DFT results

formula	symmetry	functional	remark	result
lithium gallium hydride (LiGaH4)	Cmcm, #63	r²SCAN	-	unit cell volume 256.8 Å³; number of atoms in the cell 24
TbB3O6	P21	PBE	-	unit-cell volume 173.6 Å³; number of atoms in the cell 20
MnCo2	Fd-3m, #227	PBEsol	-	volume of the unit cell (Z = 8) 278.1 Å³
Fe7Pd9	I4/mmm, #139	PBEsol	not the ground state	unit cell volume 429.5 Å³; number of formula units Z 2
CsRbPtI6	F-43m, #216	PBE	-	unit cell volume (Z = 4) 1587 Å³
wurtzite CdS	P63mc	optB88-vdW	-	unit-cell volume (4 atoms) 103.4 Å³
HgZn3Te3S	Cm, #8	PET-OMAD-S (machine-learned potential)	-	volume of the conventional unit cell (16 atoms) 434.9 Å³; volume per atom 27.18 Å³
Ba3FeS5	Pnma, #62	r2SCAN+rVV10	-	unit-cell volume 962.3 Å³; number of atoms in the cell 36
SnF2Br2	Cmmm	r2SCAN+D3(BJ)	-	unit cell volume 275.9 Å³; number of formula units Z 2
HfNi2B2	C2/c	r²SCAN	-	unit cell volume 208.0 Å³; number of atoms in the cell 20
Ho3Hg	I-4, #82	r²SCAN	-	unit-cell volume (32 atoms) 916.8 Å³
Ta3Nb5N8	P3m1	PET-OMAD-S (machine-learned potential)	-	unit cell volume 170.5 Å³; number of formula units Z 1
RaSr2Se3	P-3m1, #164	PET-MAD-S 1.6 (machine-learned potential)	-	cell volume V 202.6 Å³; number of atoms in the cell 6
titanium monosilicide (TiSi)	P4/mmm, #123	LDA	-	conventional cell volume (2 atoms) 27.43 Å³
Mn2Se3	P63/mmc, #194	r²SCAN	-	unit cell volume 216.3 Å³; number of atoms in the cell 10; volume per atom 21.63 Å³
CrNb14N15	P-62m	r²SCAN	-	conventional cell volume 340.5 Å³; number of atoms in the cell 30
Cs4BiNbI12	R-3m, #166	PET-OMat-S (machine-learned potential)	-	volume of the unit cell (hexagonal axes, Z = 3) 2719 Å³
Li3Ag5Cd8In8S24	P2, #3	r²SCAN	-	conventional cell volume (48 atoms) 1175 Å³
C3H20N4Te10	Fmm2	r2SCAN+D3(BJ)	-	cell volume V (Z = 4) 2765 Å³
Ba2SrTi3O9	Cmmm, #65	PBE	-	unit cell volume 387.0 Å³; number of atoms in the cell 30
Ni2MgGe	Fm-3m, #225	PBEsol	-	conventional cell volume 198.4 Å³; number of atoms in the cell 16
In5P3Sb2	R3m, #160	PBEsol	-	cell volume (hexagonal axes) 866.9 Å³; number of formula units Z 3
LiRhIn2	Fm-3m, #225	GAM	-	unit cell volume (Z = 4) 285.3 Å³
InGa2AlP4	Cm, #8	MACE-MPA-0 (machine-learned potential)	-	conventional cell volume 356.2 Å³; number of formula units Z 2